Calculated properties

Task: estimate the r²SCAN+rVV10 result for hexagonal Y3Sc2Sb3 [#193].
Answer: field gradient Vzz (Y) -3.20 ×10²¹ V/m², field gradient's asymmetry (Y) 0.61, field gradient Vzz (Sc) -0.08 ×10²¹ V/m², field gradient's asymmetry (Sc) 0.00, quadrupole coupling size (Sc) 0.413 MHz and highest NQR line (Sc) 0.088 MHz

Task: estimate the hybrid DFT (HSE06) result for the In vacancy (V_In) in zinc blende indium monophosphide [#216] (remark: v_In can rearrange into a lower defect).
Answer: transition level above valence band (-1/-2) 0.64 eV, transition level below conduction band (-1/-2) 0.71 eV, transition level above valence band (-2/-3) 0.96 eV and transition level below conduction band (-2/-3) 0.39 eV

Q: What does DFT (r2SCAN) give for monoclinic Ce4N2SCl [#10]?
A: The magnetisation is 0.012 T and the spin polarisation at Fermi level is -5 %.

Task: estimate the r²SCAN+rVV10 result for Pn-3m Cu2O(110) on F-43m SiC(110).
Answer: work of separation 2.68 J/m², shortest distance across 1.70 Å and interface dipole -0.778 eV

Task: estimate the DFT (r2SCAN) result for TiNbAlC [P-3m1].
Answer: volume 14.2 Å³ per atom

Q: What does r²SCAN+rVV10 with HSE06 band edges give for interstitial Sr in rock-salt SrTe [Fm-3m] (in the growth that favours it most) (remark: further charges may be stable)?
A: The formation energy with Fermi level at valence band top (charge +2) is -0.67 eV, the formation energy with Fermi level at valence band top (charge +1) is 1.60 eV and the formation energy with Fermi level at valence band top (charge 0) is 4.00 eV.

Q: What does DFT (r2SCAN) give for tetragonal Mn2C [#140] (lattice fixed to that of Mn2B)?
A: The lowest optical phonon at the zone centre (negative if imaginary) is -326.2 cm⁻¹.

Task: estimate the rev-vdW-DF2 result for hexagonal tin ditelluride [#186].
Answer: volume 31.4 Å³ per atom

Task: estimate the DFT (r2SCAN) result for tetragonal CdHf2Mo [#123] (remark: doubtful).
Answer: volume 19.8 Å³ per atom

Task: estimate the DFT (r2SCAN) result for orthorhombic CdPt3O6 [#65].
Answer: rms displacement at 298 K (O, a) 0.064 Å, rms displacement at 298 K (O, b) 0.065 Å and rms displacement at 298 K (O, c) 0.071 Å

Q: What does HSEsol give for tetragonal Hg2SeS [#115]?
A: The calculated band gap is 0.00 eV.

Q: What does hybrid DFT (HSE06) give for a Zn antisite on the Ta site (Zn_Ta) in orthorhombic Zn2TaN3 [#36]?
A: The transition level above valence band (+3/+2) is 0.56 eV, the transition level below conduction band (+3/+2) is 2.94 eV, the transition level above valence band (-2/-3) is 2.21 eV and the transition level below conduction band (-2/-3) is 1.29 eV.

Q: What does r²SCAN+rVV10 give for hafnium aluminum oxynitride glass (Al/(Hf+Al) = 0.21, N/(N+O) = 0.07) (remark: a learned potential made the glass)?
A: The harmonic heat capacity (100 K) is 0.120 J/(g K), the harmonic heat capacity (150 K) is 0.181 J/(g K), the harmonic heat capacity (200 K) is 0.230 J/(g K), the harmonic heat capacity (250 K) is 0.268 J/(g K), the harmonic heat capacity (300 K) is 0.296 J/(g K) and the harmonic heat capacity (400 K) is 0.333 J/(g K).

Task: estimate the DFT (r2SCAN) result for tetragonal Rb2K2Na4Se3S [#107].
Answer: static dielectric constant 8.6

Task: estimate the r²SCAN+U result for monoclinic DyCu(TeO3)2Cl [#14].
Answer: net moment without 4f moments 0.00 μB per formula unit

Task: estimate the DFT (r2SCAN) result for monoclinic SrNiIO6 [#5].
Answer: mean spins with what they induce (Ni) 1 μB